{"formula": "CrFe4Pt", "sg": "F-43m", "xc": "DFT-r2SCAN", "calculated band gap including spin-orbit coupling [eV]": 0.00}
{"formula": "hexagonal Sc3PtAu2In3", "sg": "P-62m, No. 189", "xc": "DFT-r2SCAN", "calculated band gap including spin-orbit coupling [eV]": 0.00}
{"formula": "rhombohedral TlCuZn12S14", "sg": "R3, No. 146", "xc": "r2SCANh", "calculated band gap including spin-orbit coupling [eV]": 1.63, "mass per unit volume [g/cm^3]": 4.47, "signed distance to the hull of all other phases (positive above) [meV atom⁻¹]": 16}
{"formula": "monoclinic La8RuIrPd2", "sg": "P2/m, No. 10", "xc": "DFT-r2SCAN", "calculated band gap including spin-orbit coupling [eV]": 0.00}
{"formula": "monoclinic Y2BiO5", "sg": "P2_1/c, No. 14", "xc": "DFT-r2SCAN", "calculated band gap including spin-orbit coupling [eV]": 0.00}
{"formula": "tetragonal Mg4Au3Zn", "sg": "P4/mmm, No. 123", "xc": "DFT-r2SCAN", "calculated band gap including spin-orbit coupling [eV]": 0.00}
{"formula": "tetragonal LaHf2Co2", "sg": "I4/mmm, No. 139", "xc": "DFT-r2SCAN", "calculated band gap including spin-orbit coupling [eV]": 0.00}
{"formula": "trigonal Ca4Pd2Au3", "sg": "P-3m1, No. 164", "xc": "DFT-r2SCAN", "calculated band gap including spin-orbit coupling [eV]": 0.00}